DFT results

r2SCAN+rVV10 gives the (001) surface of Mg3Hg12WS16 in I-43m a surface energy of 0.32 J/m².
r2SCAN gives UPt4Ag in F-43m, No. 216 a volume of 17.5 Å³ per atom.
r2SCAN gives VZn2Al in P4/mmm a volume of 13.9 Å³ per atom.
r2SCAN predicts that BaCaPd8B2 in P6/mmm, No. 191 has a quadrupole coupling size (Ca) of 3.12 MHz, a highest NQR line (Ca) of 0.670 MHz, a field gradient Vzz (B) of -0.66 ×10²¹ V/m², a field gradient's asymmetry (B) of 0.00, a quadrupole coupling size (B) of 0.648 MHz and a highest NQR line (B) of 0.324 MHz.